Calculated properties

Task: estimate the r²SCAN+rVV10 with HSE06 band edges result for rhombohedral Ba3Al3As5 [R-3c].
Answer: p-type pinning level above the valence band edge 0.00 eV and n-type doping limit below the CBM 0.29 eV

Q: What does r²SCAN with HSE06 band edges give for Al on Sn's site in Sr2SnO4 [Cmce] (in the growth that favours it most) (remark: further charges may be stable)?
A: The formation energy at the VBM for charge state -1 is 2.39 eV.

Q: What does r²SCAN+rVV10 give for monoclinic Cs2Cu2PdBr6 [C2/m]?
A: The hole effective mass along [010] is 2.5 m_0, the hole band mass in a direction inclined at 8° to [100] is 4.7 m_0 and the hole effective mass at 8° from the normal to the ab plane is 28 m_0.

Task: estimate the r2SCAN result for monoclinic Cu2Ga2SeTe3 [C2] (-3.6% biaxial strain in the (001) plane, other dimensions held).
Answer: wavenumber of the lowest-lying optical phonon at the Brillouin zone centre (negative if imaginary) 54.19 cm-1

Q: What does WC give for Ta2NbTi3C3 [P3m1]?
A: The electronic density of states near the Fermi level (within about 0.2 eV) is 1.042 states/eV per atom.

Q: What does r2SCAN give for CaCuAu [P-6m2]?
A: The real part of the dielectric function at 633 nm is -8.1 and the imaginary part of the dielectric function at 633 nm is 8.2.

Task: estimate the r2SCAN result for rhombohedral ScHf3Al8 [R3m].
Answer: ratio of absorption cross-section to particle volume for a small sphere suspended in water at wavelengths of 400 to 700 nm 11 μm²/μm³ and ratio of absorption cross-section to particle volume for a small sphere suspended in water at wavelengths of 700 to 1350 nm 3.2 μm²/μm³

Task: estimate the r2SCAN result for SrPdZn2 [Cmcm].
Answer: electronic density of states at the Fermi level N(EF) 0.54 per eV per atom

Q: What does r2SCAN give for CeRu4As12 [Im-3] (remark: may be too low, without LO-TO splitting)?
A: The ω_max is 293 cm-1.

Task: estimate the TASK result for orthorhombic Ga2BiSbO8 [Immm].
Answer: average electron effective mass 0.21 m_0

Q: What does r²SCAN with HSE06 band edges give for an O vacancy (VO) in monoclinic GeTa2O6 [Cc] (site 4a at 0.42 0.42 0.08, in the growth that favours it most)?
A: The defect formation energy at mid-gap is 1.88 eV.

Q: What does r²SCAN+rVV10 with HSE06 band edges give for Fm-3m Cu(110) on P63/mmc SrIn2P2(0001) (remark: this method failed a lab check: a barrier's change between two metals on one substrate)?
A: The n-type Schottky barrier height is 0.820 eV and the p-type Schottky barrier height is 0.182 eV.

Q: What does r2SCAN give for cubic Ta3Cu(310) [Pm-3n]?
A: The specific surface energy is 2.66 J m⁻².

Task: estimate the r2SCAN result for rhombohedral Ti3Pd2Al2 [R-3m].
Answer: unscreened Drude plasma energy 2.43 eV, unscreened plasma energy (minimum over polarisation directions) 2.33 eV, first (lowest) plasmon energy 14.87 eV, αs (opaque sample) 45 %, luminous transmittance of a 10 nm thick film 25 % and bandwidth of hyperbolic dispersion 0.00 eV

Q: What does r²SCAN+U give for Li2MoO3 [C2/m]?
A: The ΔE_hull is 11 meV atom⁻¹ and the crystal density is 4.67 g cm⁻³.
When Li2MoO3 (α, cubic, Fm-3m) is measured, the density is 4.89 g/cm³ (X-ray density, X-ray diffraction).

Q: What does r²SCAN+rVV10 give for monoclinic Cs2U2TiS6 [C2/m]?
A: The V/N is 29.4 Å³/atom.